DFT results

- Rb4MoS4 (P-43m), +1.2% shear strain between [110] and [001]: HSE06@PBE magnetization M 0.22 μ_B/atom
- interface of Zn0.375Cd0.3125Mg0.3125Se with Zn0.0625Cd0.3125Mg0.625Se, coherently strained to (001)-oriented InP: HSE06 with spin–orbit coupling CBO (second layer relative to the first layer) 0.153 eV, VBO (first layer relative to the second layer) 0.201 eV, calculated band gap of the first layer 2.276 eV, calculated band gap of the second layer 2.630 eV
- Rh2SnS3 (P-3m1): DFT-r2SCAN unscreened Drude plasma frequency ħω_p 1.61 eV, lowest unscreened intraband plasma energy over electric-field directions 1.54 eV, lowest bulk plasmon energy 20.56 eV, total solar absorptance of an opaque surface 50 %, T_lum (film thickness 10 nm) 26 %, width of the photon-energy range with hyperbolic dispersion 0.00 eV
- Cu6GaGe (Pmm2): DFT-r2SCAN principal component of the electric field gradient at the gallium site 0.80 ×10²¹ V/m², η of the EFG at Ga 0.44, modulus of the gallium nuclear quadrupole coupling e²Qq/h 3.31 MHz, highest nuclear quadrupole resonance frequency of gallium 1.71 MHz, principal component of the electric field gradient at the germanium site -1.96 ×10²¹ V/m², η of the EFG at Ge 0.49
- Bi2HfF11 (Ibam): DFT-r2SCAN real part of the dielectric constant at a wavelength of 633 nm 1.6, imaginary part of the dielectric function at 633 nm 0.72
- Sr2ZnTaO6 (C2/m): DFT-r2SCAN Zn atomic magnetic moment μ(Zn) 0.14 μB
- Tl3AcAs2O6 (P-3m1): DFT-r2SCAN principal component of the electric field gradient at the oxygen site 8.07 ×10²¹ V/m², η of the EFG at O 0.03, modulus of the oxygen nuclear quadrupole coupling e²Qq/h 4.99 MHz, highest nuclear quadrupole resonance frequency of oxygen 1.50 MHz
- Nb2P5 (101) (Pnma), terminated by half a plane of P, with Nb beneath and, on the other side, P-terminated, with half a plane of P and P beneath: DFT-r2SCAN average surface formation energy 1.22 J/m2, mean direction-averaged surface stress (tensile positive) 1.4 N/m